At the r2SCAN+U level, LaCrO3 (Pm-3m) shows a ΔE_hull of 40 meV atom⁻¹ and a ρ_calc of 6.82 g/cm³. In experiments on LaCrO3 (Pnma), the density is 6.65 g/cm³ (theoretical full density).
At the r2SCAN+rVV10 level, monoclinic In₂UCl₄F₂ (C2/m, no. 12) shows a ΔE_hull of 71 meV atom⁻¹, a cohesive energy of the solid of 4.17 eV/atom, a ρ_calc of 4.74 g/cm³ and a ΔH_f (incl. SOC) of -2.135 eV/atom.
At the r2SCAN+rVV10 level, monoclinic cesium rubidium beryllium bromide (CsRbBeBr₄) (P2₁/m, no. 11) shows a ΔE_hull of 0.0 meV atom⁻¹, a cohesive energy of the solid of 3.36 eV/atom and a ρ_calc of 3.93 g/cm³.
At the r2SCAN+rVV10 level, PdSnS4 (P2/m) shows a ΔE_hull of 43 meV atom⁻¹, a cohesive energy of the solid of 3.76 eV/atom, a ρ_calc of 4.75 g/cm³ and a ΔH_f (incl. SOC) of -0.387 eV/atom.
At the DFT-r2SCAN level, monoclinic Pb₄O(PO₄)₂ (P2₁/c, no. 14) shows a ΔE_hull of 0.0 meV atom⁻¹, a cohesive energy of the solid of 4.87 eV/atom, a ρ_calc of 7.14 g/cm³ and a ΔH_f (incl. SOC) of -1.882 eV/atom.
At the DFT-r2SCAN level, tetragonal barium strontium indium oxide (BaSr₂In₂O₆) (I4/mmm, no. 139) shows a ΔE_hull of 86 meV atom⁻¹, a cohesive energy of the solid of 4.89 eV/atom and a ρ_calc of 5.84 g/cm³.
According to r2SCAN+rVV10, triclinic C₁₈H₂₄MgN₂O₁₀ (P-1, no. 2) has a ΔE_hull of 116 meV atom⁻¹, a cohesive energy of the solid of 4.85 eV/atom and a ρ_calc of 1.49 g/cm³.
At the r2SCAN+rVV10 level, K3Li3As2 (R-3m) shows a ΔE_hull of 37 meV atom⁻¹, a cohesive energy of the solid of 2.33 eV/atom and a ρ_calc of 2.14 g/cm³.